DFT results

compound & space group & functional & result \\
\hline
WTiZrSnS8 & P-1, triclinic & r2SCAN & unit cell volume 266.1 Å³; number of formula units Z 1 \\
RhB & P63/mmc & MACE-MPA-0 (machine-learned potential) & unit cell volume 40.99 Å³; number of formula units Z 2 \\
Cu4BiAs3S4 & Pm, monoclinic & PBEsol & unit cell volume 240.0 Å³; number of formula units Z 1 \\
FeN4 & P4/mmm & r2SCAN & unit cell volume (5 atoms) 65.30 Å³ \\
Zr3Ga3Al2 & Pmmm, orthorhombic & PET-OMAD-S (machine-learned potential) & unit cell volume (Z = 1) 141.9 Å³; volume per atom 17.73 Å³ \\
Ga4AlP5 & Imm2, orthorhombic & GFN1-xTB (tight binding) & unit cell volume 445.2 Å³; number of formula units Z 2; volume per atom 22.26 Å³ \\
Pr2Mo2C3 & P21/c, monoclinic & r2SCAN & unit cell volume (Z = 4) 450.2 Å³ \\
In2Al & I4/mcm, tetragonal & rev-vdW-DF2 & unit cell volume 292.6 Å³; number of formula units Z 4; volume per atom 24.38 Å³ \\
GaAlNSb & R3m & r2SCAN & unit cell volume (hexagonal axes, Z = 6) 447.2 Å³ \\
ZrPdPtSi2 & I-4m2 & r2SCAN & unit cell volume 159.6 Å³; number of formula units Z 2 \\
AmCl3 & P63/m & r2SCAN & unit cell volume (8 atoms) 201.2 Å³ \\
RuAl7 & Pmmm & HSE12s & unit cell volume (Z = 1) 121.6 Å³ \\
InBP2 & P3m1, trigonal & r2SCAN & unit cell volume (8 atoms) 145.2 Å³ \\
Ba3NiRuSbO9 & P-3m1, trigonal & r2SCAN+U & unit cell volume (30 atoms) 417.6 Å³; volume per atom 13.92 Å³ \\
PbHgF4 & Fddd & r2SCAN & unit cell volume 754.1 Å³; number of formula units Z 8 \\
YMgPt & P-62m, hexagonal & r2SCAN & unit cell volume (9 atoms) 191.2 Å³ \\